formula & symmetry & functional & unit cell volume [Å³] & number of formula units Z & volume per atom [Å³] \\
\hline
orthorhombic yttrium nickel silicide (Y₂NiSi₃) & C222₁ & r2SCAN & 440.9 & 4 & 18.37 \\